We ran r2SCAN+U on KMnF3 (I4/mcm) and found that its ΔE$_{hull}$ is 0.0 meV/atom and its crystal density is 3.44 g/cm³. Experimentally, KMnF3 (perovskite, Pm-3m) has a density of 3.38 g/cm³ (X-ray density).

We ran r2SCAN on AgSb(PO$_4$)$_2$ (#147) and found that its ΔE$_{hull}$ is 28 meV/atom, its cohesive energy is 4.72 eV atom⁻¹, its crystal density is 4.60 g/cm³ and its DFT+SOC formation energy is -1.810 eV atom⁻¹.

We ran r2SCAN+U on BaSr$_2$Cr$_2$O$_8$ (#5) and found that its ΔE$_{hull}$ is 1 meV/atom and its crystal density is 4.86 g/cm³.

We ran r2SCAN+U on TlUGeO5 (C2/c) and found that its ΔE$_{hull}$ is 24 meV/atom and its crystal density is 7.49 g/cm³.

We ran r2SCAN+rVV10 on C4H14N3O12S2Tb (P-1) (remark: 4f levels left out) and found that its ΔE$_{hull}$ is 503 meV/atom and its crystal density is 2.31 g/cm³.

We ran r2SCAN+rVV10 on NbSeSCl2 (P-1) and found that its ΔE$_{hull}$ is 1 meV/atom, its cohesive energy is 4.26 eV atom⁻¹ and its crystal density is 3.96 g/cm³.

When Ba$_8$Au$_4$Zn (#12) is calculated with r2SCAN, the ΔE$_{hull}$ is 60 meV/atom, the cohesive energy is 2.90 eV atom⁻¹, the crystal density is 5.90 g/cm³ and the DFT+SOC formation energy is -0.478 eV atom⁻¹.

When Sr2BiAlO6 (P21/c) is calculated with r2SCAN, the ΔE$_{hull}$ is 21 meV/atom, the cohesive energy is 5.14 eV atom⁻¹, the crystal density is 6.72 g/cm³ and the DFT+SOC formation energy is -2.438 eV atom⁻¹.

We ran r2SCAN+U on K$_2$CoBr$_2$F$_2$ (#12) and found that its ΔE$_{hull}$ is 39 meV/atom and its crystal density is 3.50 g/cm³.

When BaTi(AsO$_4$)$_2$ (#147) is calculated with r2SCAN, the ΔE$_{hull}$ is 14 meV/atom, the cohesive energy is 5.21 eV atom⁻¹ and the crystal density is 4.45 g/cm³.

We ran r2SCAN on K$_2$MgCr$_2$O$_8$·2H$_2$O (#2) and found that its ΔE$_{hull}$ is 0.0 meV/atom, its cohesive energy is 4.40 eV atom⁻¹ and its crystal density is 2.65 g/cm³. In experiments on it, the density is 2.59 g/cm³ (triclinic).

We ran r2SCAN on alpha-sodium disilicate and found that its ΔE$_{hull}$ is 0.0 meV/atom, its cohesive energy is 5.58 eV atom⁻¹ and its crystal density is 2.51 g/cm³. Measurements on it find a density of 2.48 g/cm³ (α, high-temperature orthorhombic).

When Fr$_2$LiMnO$_4$ (#36) is calculated with r2SCAN+U, the ΔE$_{hull}$ is 0.0 meV/atom, the crystal density is 6.07 g/cm³ and the DFT+SOC formation energy is -1.840 eV atom⁻¹.

When AgZr2TeO8 (C2/m) is calculated with r2SCAN, the ΔE$_{hull}$ is 38 meV/atom, the cohesive energy is 5.47 eV atom⁻¹, the crystal density is 6.04 g/cm³ and the DFT+SOC formation energy is -2.191 eV atom⁻¹.

We ran r2SCAN on monoclinic silver(I) carbonate and found that its ΔE$_{hull}$ is 0.0 meV/atom, its cohesive energy is 4.50 eV atom⁻¹ and its crystal density is 6.10 g/cm³. Experiment gives it a density of 6077 kg/m³ (298 K).

We ran r2SCAN+rVV10 on Sr$_4$SeS$_3$ (#12) and found that its ΔE$_{hull}$ is 5 meV/atom, its cohesive energy is 4.92 eV atom⁻¹ and its crystal density is 3.90 g/cm³.

When Na$_3$Sr$_2$EuBiP$_2$ (#38) is calculated with r2SCAN+rVV10, the ΔE$_{hull}$ is 58 meV/atom, the cohesive energy is 3.08 eV atom⁻¹, the crystal density is 4.57 g/cm³ and the DFT+SOC formation energy is -0.923 eV atom⁻¹.

We ran r2SCAN+rVV10 on SrErCuTe3 (Cmcm) (remark: 4f levels left out) and found that its ΔE$_{hull}$ is 0.0 meV/atom, its crystal density is 6.71 g/cm³ and its DFT+SOC formation energy is -1.389 eV atom⁻¹.

We ran r2SCAN on BaCaF$_4$ (#123) and found that its ΔE$_{hull}$ is 63 meV/atom, its cohesive energy is 5.42 eV atom⁻¹ and its crystal density is 4.25 g/cm³.

We ran r2SCAN+rVV10 on C$_7$H$_8$O$_2$S (#2) and found that its ΔE$_{hull}$ is 213 meV/atom, its cohesive energy is 4.74 eV atom⁻¹ and its crystal density is 1.54 g/cm³.

We ran r2SCAN+rVV10 on CsAgZrTe$_3$ (#11) and found that its ΔE$_{hull}$ is 0.0 meV/atom, its cohesive energy is 3.88 eV atom⁻¹, its crystal density is 5.82 g/cm³ and its DFT+SOC formation energy is -0.969 eV atom⁻¹.

When Tl2SeBr2Cl4 (I4/m) is calculated with r2SCAN+rVV10, the ΔE$_{hull}$ is 2 meV/atom, the cohesive energy is 2.51 eV atom⁻¹, the crystal density is 5.30 g/cm³ and the DFT+SOC formation energy is -0.730 eV atom⁻¹.

When RbLiPuCl$_5$ (#15) is calculated with r2SCAN+rVV10, the ΔE$_{hull}$ is 66 meV/atom, the cohesive energy is 3.92 eV atom⁻¹, the crystal density is 3.52 g/cm³ and the DFT+SOC formation energy is -2.313 eV atom⁻¹.

When BaWO3(SeO3) (P21/c) is calculated with r2SCAN, the ΔE$_{hull}$ is 0.0 meV/atom, the cohesive energy is 5.47 eV atom⁻¹, the crystal density is 6.14 g/cm³ and the DFT+SOC formation energy is -2.171 eV atom⁻¹.

We ran r2SCAN on NaTlSO4 (P31c) and found that its ΔE$_{hull}$ is 27 meV/atom, its cohesive energy is 4.14 eV atom⁻¹, its crystal density is 4.42 g/cm³ and its DFT+SOC formation energy is -1.618 eV atom⁻¹.

When TlMgBr$_3$ (#62) is calculated with r2SCAN+rVV10, the ΔE$_{hull}$ is 0.0 meV/atom, the cohesive energy is 3.15 eV atom⁻¹, the crystal density is 5.53 g/cm³ and the DFT+SOC formation energy is -1.386 eV atom⁻¹.

We ran r2SCAN+U on PbCdMnF$_6$ (#163) and found that its ΔE$_{hull}$ is 46 meV/atom, its crystal density is 5.58 g/cm³ and its DFT+SOC formation energy is -2.588 eV atom⁻¹.

We ran r2SCAN on Bi$_{14}$Mo$_5$O$_{36}$ (#5) and found that its ΔE$_{hull}$ is 1 meV/atom, its cohesive energy is 4.62 eV atom⁻¹, its crystal density is 7.92 g/cm³ and its DFT+SOC formation energy is -1.544 eV atom⁻¹.

We ran r2SCAN on KCrSnS4 (Pm) and found that its ΔE$_{hull}$ is 17 meV/atom, its cohesive energy is 3.78 eV atom⁻¹, its crystal density is 3.25 g/cm³ and its DFT+SOC formation energy is -0.999 eV atom⁻¹. In experiments on KCrSnS4 (trigonal), the density is 3.06 g/cm³ (115 K, calculated from X-ray cell).

We ran r2SCAN on K(HF)(H$_2$PO$_4$) (#14) and found that its ΔE$_{hull}$ is 0.0 meV/atom, its cohesive energy is 4.27 eV atom⁻¹ and its crystal density is 2.20 g/cm³.

When C8H10N14O4 (P-1) is calculated with r2SCAN+rVV10, the ΔE$_{hull}$ is 472 meV/atom, the cohesive energy is 4.50 eV atom⁻¹ and the crystal density is 1.78 g/cm³.

We ran r2SCAN+rVV10 on CsHg$_2$InI$_4$ (#1) and found that its ΔE$_{hull}$ is 89 meV/atom, its cohesive energy is 2.04 eV atom⁻¹, its crystal density is 5.60 g/cm³ and its DFT+SOC formation energy is -0.675 eV atom⁻¹.